Simulation summary

Q: What does HSE06 give for an Al–B defect pair (Al_{Si}–B_{Si}) in quartz (SiO2) (space group P3_221) (remark: the host may rearrange around Al_Si–B_Si(+1); the host may rearrange around Al_Si–B_Si(0))?
A: The (0/+) charge transition level above the VBM is 0.18 eV and the (0/+) charge transition level below the CBM is 7.60 eV.